We ran GGA-PBEsol on FePtF6 in P-31c and found that its conventional cell volume (Z = 2) is 197.1 Å³.
When CoSnSi2 in P4/mbm is calculated with r²SCAN, the unit cell volume is 496.6 Å³ and the number of atoms in the cell is 32.
When BaSrGeS4 in P21/m is calculated with r2SCAN+rVV10, the unit cell volume (14 atoms) is 367.1 Å³.
We ran HSEsol on copper monotelluride in R3m and found that its unit cell volume (hexagonal axes, Z = 9) is 373.5 Å³.
When NbCu7 in Fm-3m is calculated with r²SCAN, the volume of the conventional unit cell is 404.5 Å³ and the number of formula units Z is 4.
When Co6FeNi7 in P4/mmm is calculated with GGA-PBE, the cell volume V is 156.1 Å³, the number of formula units Z is 1 and the volume per atom is 11.15 Å³.
When Ba2AlUO6 in Fm-3m is calculated with r²SCAN, the unit-cell volume is 557.6 Å³ and the number of atoms in the cell is 40.
We ran GGA-PBEsol on K2HgSiTe4 in I-42m and found that its unit cell volume is 512.8 Å³, its number of formula units Z is 2 and its volume per atom is 32.05 Å³.
We ran MACE-MPA-0 (machine-learned potential) on TaRuAu in I4mm and found that its cell volume (Z = 2) is 98.93 Å³.
When LiSbSe2 in Pmmn is calculated with r²SCAN, the cell volume V (Z = 2) is 186.9 Å³.
We ran SCAN on TaCr2Ga in P4/mmm and found that its unit cell volume (4 atoms) is 56.38 Å³.
We ran N12 on W2NbCN2 in Imm2 and found that its volume of the conventional unit cell is 260.7 Å³, its number of formula units Z is 4 and its volume per atom is 10.86 Å³.
We ran r2SCAN+rVV10 on Nb3O4(PO4)2F in P21/c and found that its unit-cell volume (Z = 2) is 514.4 Å³ and its volume per atom is 14.29 Å³.
We ran GGA-PBE on TiTaGe2 in R-3m and found that its unit cell volume (hexagonal axes, 12 atoms) is 213.7 Å³.
When LiCoCl4 in P2/c is calculated with r2SCAN+rVV10, the volume of the unit cell is 223.4 Å³ and the number of formula units Z is 2.
We ran r²SCAN on LiUOsO6 in P312 and found that its unit cell volume (Z = 1) is 102.9 Å³ and its volume per atom is 11.43 Å³.
We ran SevenNet-0 (machine-learned potential) on Zr3Ga in Pm-3m and found that its unit-cell volume (Z = 1) is 83.00 Å³ and its volume per atom is 20.75 Å³.
We ran r²SCAN on Sc4SnN3 in P63/mmc and found that its volume of the conventional unit cell is 225.1 Å³ and its number of atoms in the cell is 16.
When SrCaNi4As4 in C2/m is calculated with SevenNet-0 (machine-learned potential), the unit cell volume is 344.8 Å³ and the number of atoms in the cell is 20.
We ran HSE on ScRh3 in P63/mmc and found that its unit cell volume is 117.8 Å³ and its number of atoms in the cell is 8.
When neodymium diantimonide in Cmce is calculated with r2SCAN+rVV10, the unit-cell volume (24 atoms) is 702.2 Å³.
We ran r2SCAN+U on MnTi(BO3)2 in R-3 and found that its volume of the unit cell (hexagonal axes, 30 atoms) is 287.4 Å³.
When CaAu2Sn7 in I4/mmm is calculated with HSE12, the unit cell volume is 523.7 Å³ and the number of formula units Z is 2.
We ran r²SCAN on Mn2Fe2SiP in Pm and found that its cell volume V is 210.2 Å³ and its number of formula units Z is 3.